Computed values

compound	symmetry	theory	remark	result
Hf4MnSb2	I4/mcm	r2SCAN	-	energy above the hull (EAH) 13 meV atom⁻¹; atomization energy per atom 5.29 eV/atom; density of states at the Fermi level 0.54 per eV per atom; bare electronic specific heat coefficient γ 8.96 mJ/(mol K²); density 10.84 g cm⁻³; formation energy per atom including spin-orbit coupling -0.471 eV/atom
amorphous Si–N (92 at.% Si and 8 at.% N, density 2.439 g/cm³)	-	r²SCAN+rVV10	a learned potential made the glass	vibrational entropy S_vib at 300 K 2.33 k_B per atom; zero-point energy 64.9 meV atom⁻¹